Computed values

* Sn2F3Br (space group Cmcm): SOGGA reciprocal of the direction-averaged inverse hole effective mass 0.781 m_e